Simulation summary

Formula & Space group & Functional & Remark & d ln M/d ln V & B [GPa] \\
\hline
La2MnNi4Ge3 & P-4m2 & r2SCAN & - & 0.45 & 115 \\
trigonal YMgCo$_{2}$Ge$_{2}$ & P-3m1 & r2SCAN & - & 2.35 & 102 \\
tetragonal TbFeSi & P4/nmm & r2SCAN & 4f moments left out & 0.91 & 92.9 \\
V2AuN & R-3m, rhombohedral & r2SCAN & - & 3.76 & 194 \\
rhombohedral Zr$_{3}$Fe$_{8}$Zn & R3m & r2SCAN & - & 1.14 & 131 \\
monoclinic Sr$_{2}$FeReO$_{6}$ (strontium iron rhenium oxide) & C2/m & r²SCAN+U & - & -0.36 & 143 \\
cubic Yb$_{4}$Ru$_{7}$Sb$_{6}$ & Im-3m & r2SCAN & - & 1.29 & 135 \\
CaFe4Sn6 & I-42m & r2SCAN & - & 1.39 & 61.0 \\